| crystal | symmetry | theory | unit cell volume (16 atoms) [Å³] |
|---|---|---|---|
| monoclinic GePb3C3Sn | Cm | HSEsol | 318.1 |